compound, space group, method, imaginary part of the dielectric constant due to interband transitions at 3 eV, imaginary part of the dielectric constant due to interband transitions at 5 eV
Ca4Cu3Al, Pmm2, DFT (r2SCAN), 4.1, 3.0
Hf2AlSn, P21/m, DFT (r2SCAN), 14, 12
Sc2Hf5Zr4, C2/m, DFT (r2SCAN), 13, 7.4
YAl3, P63/mmc, DFT (r2SCAN), 21, 7.7